1. amorphous Co78Si11Zr11: r2SCAN meta-GGA (remark: a learned potential made the glass; this method failed its lab check) vibrational thermal conductivity at 300 K 0.84 W/(m K)
2. amorphous molybdenum-tantalum-cobalt-boron (55 at.% Mo, 17 at.% Ta, 11 at.% Co and 17 at.% B): r2SCAN meta-GGA (remark: a learned potential made the glass; this method failed its lab check) vibrational thermal conductivity at 300 K 0.63 W/(m K)
3. amorphous Fe62B28Si10: r2SCAN meta-GGA (remark: a learned potential made the glass; this method failed its lab check) vibrational thermal conductivity at 300 K 0.85 W/(m K)
4. amorphous Co2Fe2B: r2SCAN meta-GGA (remark: a learned potential made the glass; this method failed its lab check) vibrational thermal conductivity at 300 K 0.93 W/(m K)
5. amorphous iron-tantalum-copper-phosphorus (68 at.% Fe, 16 at.% Ta, 7 at.% Cu and 9 at.% P): r2SCAN meta-GGA (remark: a learned potential made the glass; some cells are partly ordered; this method failed its lab check) vibrational thermal conductivity at 300 K 0.64 W/(m K)